compound  space group  system  observed  method  remark  result
ZnBiI  Cmcm  on the lattice of ZnSbI  -  r2SCAN+D3(BJ)  without LO-TO splitting  highest-frequency Γ mode without LO–TO splitting 207 cm-1
amorphous Mg0.6Si0.4O1.02N0.25 on SiGe  -  -  -  r²SCAN  a learned potential made the glass; this method failed its lab check  ρ (insulator) 2.769 g cm⁻³; gate dielectric optical permittivity ε_opt 2.806
Bi2O2Se (103) (I4/mmm) on top of MgB7 (010) (Imma)  -  -  -  r2SCAN+rVV10 with HSE06 band edges  -  valence band offset ΔE_v (positive if lower in MgB7) -0.206 eV; conduction band offset ΔE_c (positive if lower in MgB7) -1.41 eV
NiO  Fm-3m  -  bulk modulus = 195 GPa (bunsenite, periclase group, adiabatic, from compression data, Birch-Murnaghan fit)  rVV10  -  K_0 193 GPa